{"compound": "YbB₆ (ytterbium hexaboride)", "space_group": "Pm3̄m, No. 221", "method": "BLYP", "net moment [μB/formula unit]": 0.00}
{"compound": "T′-Nd2CuO4", "space_group": "I4/mmm", "method": "vdW-DF3-opt2", "remark": "4f moments left out", "net moment [μB/formula unit]": 0.09}
{"compound": "YInSn₂", "space_group": "Cmmm, No. 65", "method": "r2SCAN", "net moment [μB/formula unit]": 0.00}
{"compound": "MgIn₂Te₄ (magnesium indium telluride)", "space_group": "I4̄2m, No. 121", "method": "r2SCAN+rVV10", "net moment [μB/formula unit]": 0.00}
{"compound": "NaLuF₄ (sodium lutetium tetrafluoride)", "space_group": "P3, No. 143", "method": "r2SCAN", "net moment [μB/formula unit]": 0.00}
{"compound": "Cs₂InCl₅", "space_group": "Cmcm, No. 63", "method": "r2SCAN+rVV10", "net moment [μB/formula unit]": 0.00}
{"compound": "CaRh₂", "space_group": "Fd3̄m, No. 227", "method": "r2SCAN", "net moment [μB/formula unit]": 0.00}
{"compound": "K2ReI3Cl3", "space_group": "Fmm2", "method": "PBE", "remark": "another spin order may be lower", "net moment [μB/formula unit]": 3.00}
{"compound": "CaCu₂O₄", "space_group": "Ccce, No. 68", "method": "r2SCAN", "net moment [μB/formula unit]": 0.00}
{"compound": "La4Mn3RuSi4", "space_group": "P-4m2", "method": "r2SCAN+rVV10", "remark": "the magnetic order is undecided", "net moment [μB/formula unit]": 1.97}
{"compound": "Ba₂CdWO₆", "space_group": "I4/m, No. 87", "method": "HSE06", "net moment [μB/formula unit]": 0.00}
{"compound": "CuAlTeS", "space_group": "Cc, No. 9", "method": "HSE06", "net moment [μB/formula unit]": 0.00}
{"compound": "RbPb₂ClF₄", "space_group": "P4/mmm, No. 123", "method": "HSEsol", "net moment [μB/formula unit]": 0.00}
{"compound": "Ba4ZnCuO6", "space_group": "C2/m", "method": "r2SCAN", "remark": "another spin order may be lower", "net moment [μB/formula unit]": 1.00}
{"compound": "CsReO4", "space_group": "I41/a", "method": "r2SCANh", "net moment [μB/formula unit]": 0.00}
{"compound": "SrMn₂As₂", "space_group": "P3̄m1, No. 164", "method": "HSEsol", "remark": "in its own antiferromagnetic order", "net moment [μB/formula unit]": 0.00}